Formula	Space group	Theory	Remark	Highest optical phonon frequency at Γ [cm^-1]
trigonal TlAgPtF₆	No. 149	PBEsol	without LO-TO splitting	551